Calculated properties

tin(II) selenide (SnSe) (space group I4/m) by PET-OMat-S (machine-learned potential) → cell volume V 572.1 Å³, number of atoms in the cell 16
Ag5Pd (space group P-62m) by SG4 → volume of the conventional unit cell (6 atoms) 97.66 Å³
Cu3MnS4 (space group P-43m) by r²SCAN → unit-cell volume 157.7 Å³, number of atoms in the cell 8, volume per atom 19.71 Å³
hexagonal cadmium(II) telluride by AM05 → unit cell volume 140.7 Å³, number of formula units Z 2, volume per atom 35.19 Å³
alpha-elemental iron by LDA → volume of the conventional unit cell 20.93 Å³, number of atoms in the cell 2
Cu3AgCd2Ge2S2Te6 (space group P1) by r²SCAN → unit cell volume 432.3 Å³, number of formula units Z 1
caustic soda (NaOH) (space group P4/nmm) by rev-vdW-DF2 → cell volume V 66.18 Å³, number of formula units Z 2
TaMoW6 (space group Cmmm) by PBEsol → unit cell volume 253.3 Å³, number of atoms in the cell 16
Cs2PdSb2 (space group Cmcm) by r2SCAN+rVV10 → unit cell volume (20 atoms) 768.2 Å³, volume per atom 38.41 Å³
Cd5Hg2STe6 (space group Cm) by HSE06 → unit cell volume (28 atoms) 945.8 Å³
TiMoCo5Pt (space group Pmm2) by r²SCAN → conventional cell volume 94.74 Å³, number of atoms in the cell 8, volume per atom 11.84 Å³
tetragonal thallium indium telluride (space group I4/mcm) by PET-MAD-S 1.6 (machine-learned potential) → unit cell volume 545.2 Å³, number of atoms in the cell 16